{"formula": "La3Co2O9", "sg": "Cc", "xc": "r²SCAN+U", "V/N [Å^3/atom]": 11.6}
{"formula": "KCaI3", "sg": "Cmcm", "xc": "hybrid DFT (HSE06)", "max. Γ phonon freq. (computed cell) [1/cm]": 186.5}
{"formula": "SrSiP2", "sg": "I-42d", "xc": "DFT (r2SCAN)", "energy above the convex hull [meV atom⁻¹]": 15, "cohesive energy [eV/atom]": 4.14, "mass per unit volume [g/cm³]": 3.21}
{"formula": "Cd2HgS2Te", "sg": "Imm2", "xc": "DFT (r2SCAN)", "remark": "without LO-TO splitting", "maximum zone-center phonon frequency (no LO-TO splitting) [1/cm]": 271}